Simulation summary

According to r²SCAN+U, tetragonal cesium manganese neptunium oxide (Cs2MnNpO6) in I4/mmm has a Np 5f electron count per atom (filled states) of 3.5, a centroid of the occupied Np 5f PDOS (E_VBM = 0) of -2.70 eV, an O 2p electron count per atom (filled states) of 4.7 and a centroid of the occupied O 2p PDOS (E_VBM = 0) of -2.57 eV.

At the r2SCAN level, Ho2Zn17 in P63/mmc shows a Ho 5d electron count per atom (filled states) of 3.2, a mean energy of the filled holmium 5d states measured from the Fermi level of -2.19 eV, a Zn 3d electron count per atom (filled states) of 10 and a mean energy of the filled zinc 3d states measured from the Fermi level of -7.80 eV.

At the r2SCAN level, tetragonal intermetallic Pd3Pt5 in P4/mmm shows a Pd 4d electron count per atom (filled states) of 9.2, a mean energy of the filled palladium 4d states measured from the Fermi level of -2.82 eV, a Pt 5d electron count per atom (filled states) of 8.9 and a mean energy of the filled platinum 5d states measured from the Fermi level of -3.24 eV.

According to r2SCAN, tetragonal Al2AgIr2CoTi2 in P-4m2 has an Ag 4d electron count per atom (filled states) of 9.7, a mean energy of the filled silver 4d states measured from the Fermi level of -6.07 eV, an Al 3p electron count per atom (filled states) of 2.6 and a mean energy of the filled aluminum 3p states measured from the Fermi level of -3.92 eV.

At the r²SCAN+rVV10 level, monoclinic KNaPt(CN)4·3H2O in Cc shows an O 2p electron count per atom (filled states) of 5.0, a centroid of the occupied O 2p PDOS (E_VBM = 0) of -5.43 eV, a N 2p electron count per atom (filled states) of 3.7, a centroid of the occupied N 2p PDOS (E_VBM = 0) of -4.22 eV, a H 1s electron count per atom (filled states) of 0.4 and a centroid of the occupied H 1s PDOS (E_VBM = 0) of -8.64 eV.

At the r2SCAN level, hexagonal intermetallic BaAuZn in P6_3/mmc shows a Ba 5p electron count per atom (filled states) of 6.0, a mean energy of the filled barium 5p states measured from the Fermi level of -14.00 eV, an Au 5d electron count per atom (filled states) of 9.8, a mean energy of the filled gold 5d states measured from the Fermi level of -4.68 eV, a Zn 3d electron count per atom (filled states) of 10 and a mean energy of the filled zinc 3d states measured from the Fermi level of -7.57 eV.

At the r²SCAN+rVV10 level, Sr2GeSe3 in C2/c shows a Ge 4s electron count per atom (filled states) of 1.9, a centroid of the occupied Ge 4s PDOS (E_VBM = 0) of -6.15 eV, a Ge 4p electron count per atom (filled states) of 1.9, a Se 4p electron count per atom (filled states) of 5.1 and a centroid of the occupied Se 4p PDOS (E_VBM = 0) of -1.68 eV.

According to r²SCAN+rVV10, monoclinic rubidium lead tin chloride (Rb2PbSnCl6) in P2_1/c has a Rb 4p electron count per atom (filled states) of 6.0, a centroid of the occupied Rb 4p PDOS (E_VBM = 0) of -10.55 eV, a Pb 6s electron count per atom (filled states) of 2.0, a centroid of the occupied Pb 6s PDOS (E_VBM = 0) of -7.25 eV, a Pb 6p electron count per atom (filled states) of 1.3 and a Sn 5s electron count per atom (filled states) of 1.9.

According to r2SCAN, CaLaInSn in Pmmm has an In 5p electron count per atom (filled states) of 2.2, a mean energy of the filled indium 5p states measured from the Fermi level of -1.74 eV, a Sn 5s electron count per atom (filled states) of 1.5, a mean energy of the filled tin 5s states measured from the Fermi level of -7.21 eV, a Sn 5p electron count per atom (filled states) of 3.1 and a mean energy of the filled tin 5p states measured from the Fermi level of -1.93 eV.

At the r2SCAN level, melilite-type MgEu2Si2O7 shows an O 2p electron count per atom (filled states) of 4.9 and a centroid of the occupied O 2p PDOS (E_VBM = 0) of -6.69 eV.

According to r2SCAN, monoclinic KTeO2Br in P2_1/m has a K 3p electron count per atom (filled states) of 6.0, a centroid of the occupied K 3p PDOS (E_VBM = 0) of -11.74 eV, a Te 5s electron count per atom (filled states) of 1.4, a centroid of the occupied Te 5s PDOS (E_VBM = 0) of -8.81 eV, a Te 5p electron count per atom (filled states) of 1.9 and a centroid of the occupied Te 5p PDOS (E_VBM = 0) of -4.48 eV.

According to r2SCAN, Hf2ZrTiN4 in P2/m has a Hf 5d electron count per atom (filled states) of 2.3, a mean energy of the filled hafnium 5d states measured from the Fermi level of -4.96 eV, a Zr 4d electron count per atom (filled states) of 2.5, a mean energy of the filled zirconium 4d states measured from the Fermi level of -4.44 eV, a Ti 3d electron count per atom (filled states) of 2.6 and a mean energy of the filled titanium 3d states measured from the Fermi level of -3.23 eV.

At the r²SCAN+rVV10 level, rhombohedral manganese gallium chromium telluride (MnGaCr2Te6) in R3 shows a Mn 3d electron count per atom (filled states) of 5.4, a mean energy of the filled manganese 3d states measured from the Fermi level of -3.62 eV, a Ga 4s electron count per atom (filled states) of 1.2, a mean energy of the filled gallium 4s states measured from the Fermi level of -6.91 eV, a Ga 4p electron count per atom (filled states) of 1.9 and a Cr 3d electron count per atom (filled states) of 4.9.

At the r2SCAN level, tetragonal manganese palladium arsenide (MnPd6As) in P4/mmm shows a Mn 3d electron count per atom (filled states) of 5.4, a mean energy of the filled manganese 3d states measured from the Fermi level of -2.94 eV, a Pd 4d electron count per atom (filled states) of 9.3, a mean energy of the filled palladium 4d states measured from the Fermi level of -2.75 eV, an As 4s electron count per atom (filled states) of 1.8 and a mean energy of the filled arsenic 4s states measured from the Fermi level of -11.20 eV.

At the r2SCAN level, tetragonal titanium boride (Ti3B2) in P4/mbm shows a Ti 3d electron count per atom (filled states) of 2.8, a mean energy of the filled titanium 3d states measured from the Fermi level of -1.58 eV, a B 2p electron count per atom (filled states) of 2.7 and a mean energy of the filled boron 2p states measured from the Fermi level of -2.82 eV.

At the r²SCAN+rVV10 level, orthorhombic lanthanum chromium triantimonide in Pbcm shows a Sb 5s electron count per atom (filled states) of 1.6, a mean energy of the filled antimony 5s states measured from the Fermi level of -9.41 eV, a Sb 5p electron count per atom (filled states) of 3.4 and a mean energy of the filled antimony 5p states measured from the Fermi level of -2.84 eV.

At the r2SCAN level, tetragonal intermetallic Zr5Ga2Bi in I4/mcm shows a Zr 4d electron count per atom (filled states) of 3.1, a mean energy of the filled zirconium 4d states measured from the Fermi level of -1.35 eV, a Ga 4s electron count per atom (filled states) of 1.1, a mean energy of the filled gallium 4s states measured from the Fermi level of -6.39 eV, a Ga 4p electron count per atom (filled states) of 2.4 and a mean energy of the filled gallium 4p states measured from the Fermi level of -1.97 eV.

According to r2SCAN, tetragonal lanthanum copper phosphide (LaCu4P3) in P4/mmm has a La 5d electron count per atom (filled states) of 2.1, a La 4f electron count per atom (filled states) of 0.2, a mean energy of the filled lanthanum 4f states measured from the Fermi level of -1.81 eV, a Cu 3d electron count per atom (filled states) of 9.7, a mean energy of the filled copper 3d states measured from the Fermi level of -3.46 eV and a P 3p electron count per atom (filled states) of 4.1.

At the r2SCAN level, Cu2Au6In in C2/m shows a Cu 3d electron count per atom (filled states) of 9.8, a mean energy of the filled copper 3d states measured from the Fermi level of -2.49 eV, an Au 5d electron count per atom (filled states) of 9.7, a mean energy of the filled gold 5d states measured from the Fermi level of -4.71 eV, an In 5s electron count per atom (filled states) of 1.3 and a mean energy of the filled indium 5s states measured from the Fermi level of -6.39 eV.

According to r²SCAN+rVV10, rhombohedral CeKSeS in R3m has a K 3p electron count per atom (filled states) of 6.0, a centroid of the occupied K 3p PDOS (E_VBM = 0) of -14.71 eV, a Ce 5d electron count per atom (filled states) of 1.7, a Ce 4f electron count per atom (filled states) of 1.2, a centroid of the occupied Ce 4f PDOS (E_VBM = 0) of -0.30 eV and a Se 4p electron count per atom (filled states) of 4.8.

According to r2SCAN, orthorhombic intermetallic Sr2Mg3Zn4 in Cmce has a Zn 3d electron count per atom (filled states) of 10 and a mean energy of the filled zinc 3d states measured from the Fermi level of -7.34 eV.

According to r²SCAN+rVV10, (C4H10O2N)Cl·H2O in P1 has a C 2p electron count per atom (filled states) of 2.7, a centroid of the occupied C 2p PDOS (E_VBM = 0) of -4.49 eV, a H 1s electron count per atom (filled states) of 0.6, a centroid of the occupied H 1s PDOS (E_VBM = 0) of -5.04 eV, an O 2p electron count per atom (filled states) of 4.6 and a centroid of the occupied O 2p PDOS (E_VBM = 0) of -3.26 eV.

At the r2SCAN level, Ta5CuS in F-43m shows a Ta 5d electron count per atom (filled states) of 4.1, a mean energy of the filled tantalum 5d states measured from the Fermi level of -2.36 eV, a Cu 3d electron count per atom (filled states) of 9.6, a mean energy of the filled copper 3d states measured from the Fermi level of -3.56 eV, a S 3p electron count per atom (filled states) of 4.3 and a mean energy of the filled sulfur 3p states measured from the Fermi level of -6.91 eV.

At the r²SCAN+rVV10 level, trigonal CrTeSe in P3m1 shows a Se 4p electron count per atom (filled states) of 4.5 and a mean energy of the filled selenium 4p states measured from the Fermi level of -2.86 eV.